First-principles data

We ran r²SCAN+U+rVV10 on chromium titanium bromide (CrTiBr6) in P-31c and found that its barrier to sliding is 1.40 meV/Å² and its barrier to sliding, at the harder gap if there are two is 1.40 meV/Å². When MoO(OH) in P2_1/m is calculated with r²SCAN+U+rVV10, the Neel temperature is 116 K, the mean field temperature is 234 K, the Curie Weiss temperature is -285 K, the magnon bandwidth is 43 meV, the fastest magnon speed is 18 km/s and the slowest magnon speed is 3.2 km/s. When zinc indate in Pnma is calculated with r²SCAN, the highest phonon frequency is 732 cm-1, the highest longitudinal phonon frequency at gamma is 732 cm-1, the mean phonon frequency is 320 cm-1, the Debye temperature of the mean phonon frequency is 613 K, the widest phonon gap is 0 cm-1 and the zero point energy is 59.4 meV/atom. We ran HSE06 on ordered KTa0.5Nb0.5O3 in Cm (remark: doubtful) and found that its hole mass (harmonic mean over directions) is 1.633 m_e.